Calculated properties

tetragonal lanthanum manganese nickel phosphide (LaMnNiP$_{2}$) (space group P4/nmm) by r2SCAN+rVV10 => conventional cell volume 171.8 Å³, number of formula units Z 2, volume per atom 17.18 Å³
monoclinic yttrium scandium indium sulfide (YSc$_{2}$In$_{3}$S$_{6}$) (space group C2/m) by SevenNet-0 (machine-learned potential) => unit cell volume 577.7 Å³, number of formula units Z 2
ScGa2 (space group Cmmm) by r²SCAN => unit cell volume 212.0 Å³, number of atoms in the cell 12
orthorhombic thallium gold selenide (TlAuSe) (space group Cmcm) by HSE06 => unit cell volume (12 atoms) 366.2 Å³, volume per atom 30.52 Å³
monoclinic Zr$_{5}$NbB$_{4}$C (space group C2/m) by HSE03 => cell volume 326.3 Å³, number of atoms in the cell 22, volume per atom 14.83 Å³
triclinic Sc$_{4}$Te$_{7}$Se (space group P1) by PBEsol => unit cell volume 336.4 Å³, number of formula units Z 1
RhPdAgIn (space group F-43m) by PBEsol => unit cell volume (16 atoms) 254.0 Å³
orthorhombic intermetallic Cu$_{3}$In (space group Pmmn) by PET-OMAD-S (machine-learned potential) => volume of the unit cell 109.2 Å³, number of formula units Z 2
tetragonal thorium hafnium germanide (Th$_{4}$HfGe$_{3}$) (space group I4/mcm) by PBEsol => volume of the unit cell 768.3 Å³, number of formula units Z 4, volume per atom 24.01 Å³
orthorhombic WSeTe (space group Imm2) by rev-vdW-DF2 => unit cell volume 561.9 Å³, number of formula units Z 8, volume per atom 23.41 Å³
rock-salt MgSe (space group Fm-3m) by PBEsol => unit cell volume (Z = 4) 161.7 Å³
Sn3Sb2Te6 (space group C2/m) by PET-OMAD-S (machine-learned potential) => cell volume (22 atoms) 695.4 Å³, volume per atom 31.61 Å³
tetragonal Cs$_{2}$GeBrI$_{5}$ (space group I4mm) by PBEsol => unit cell volume (18 atoms) 711.7 Å³, volume per atom 39.54 Å³
orthorhombic intermetallic W$_{4}$Ru$_{3}$Ir (space group Fmm2) by r²SCAN => unit cell volume (Z = 4) 474.6 Å³
Zn4S3Te (space group I-42m) by PBEsol => unit cell volume 338.6 Å³, number of formula units Z 2
tetragonal potassium sodium indium silicide (KNaIn$_{2}$Si$_{2}$) (space group P4mm) by PBEsol => volume of the conventional unit cell 156.8 Å³, number of formula units Z 1, volume per atom 26.13 Å³
cubic intermetallic TaTiWMo (space group F$\bar{4}$3m) by AM05 => conventional cell volume 254.3 Å³, number of formula units Z 4
rhombohedral cesium platinum sulfide (CsPt$_{2}$S$_{3}$) (space group R$\bar{3}$m) by r²SCAN => cell volume V (hexagonal axes, 36 atoms) 936.6 Å³, volume per atom 26.02 Å³
monoclinic Ge$_{2}$Bi$_{2}$Se$_{2}$Te$_{3}$ (space group Cm) by MACE-MPA-0 (machine-learned potential) => volume of the unit cell 570.7 Å³, number of formula units Z 2
trigonal In$_{3}$NAs$_{2}$ (space group P3m1) by PBEsol => unit cell volume 283.5 Å³, number of atoms in the cell 12, volume per atom 23.63 Å³
tetragonal calcium indium aluminum telluride (CaInAlTe$_{4}$) (space group P4/nbm) by r2SCAN+D4 => unit cell volume (Z = 2) 464.6 Å³
triclinic titanium vanadium oxide (TiV$_{2}$O$_{5}$) (space group P$\bar{1}$) by r2SCAN+U => volume of the conventional unit cell (32 atoms) 332.2 Å³
tetragonal Ag$_{2}$ZnSiTe$_{4}$ (space group I$\bar{4}$) by r²SCAN => volume of the conventional unit cell 478.1 Å³, number of atoms in the cell 16, volume per atom 29.88 Å³
rhombohedral K$_{2}$Ti(OH)$_{6}$ (space group R$\bar{3}$) by r2SCAN+rVV10 => conventional cell volume (hexagonal axes) 497.7 Å³, number of atoms in the cell 45, volume per atom 11.06 Å³
monoclinic CdClI (space group P2$_{1}$/m) by r2SCAN+D3(BJ) => conventional cell volume (Z = 2) 189.6 Å³
tetragonal SrCaB$_{4}$C$_{4}$ (space group P4/nbm) by PET-OMAD-S (machine-learned potential) => cell volume V 219.1 Å³, number of formula units Z 2, volume per atom 10.95 Å³
Cd5S4Se (space group R3m) by vdW-DF-C09 => unit cell volume (hexagonal axes) 772.0 Å³, number of atoms in the cell 30
Tl3TaS4 (space group P-43m) by r²SCAN => unit cell volume 456.2 Å³, number of atoms in the cell 8
La2Pt2O7 (space group Fd-3m) by r²SCAN => unit cell volume 1171 Å³, number of formula units Z 8, volume per atom 13.31 Å³
cubic yttrium platinum germanide (YPtGe) (space group F$\bar{4}$3m) by PBEsol => volume of the unit cell 258.3 Å³, number of formula units Z 4, volume per atom 21.53 Å³
monoclinic Cd$_{4}$Mg$_{3}$ZnS$_{2}$Te$_{6}$ (space group Cm) by PET-OMAD-S (machine-learned potential) => unit cell volume 971.8 Å³, number of atoms in the cell 32
triclinic lead telluride (Pb$_{2}$Te$_{3}$) (space group P1) by PBEsol => volume of the unit cell 322.2 Å³, number of atoms in the cell 10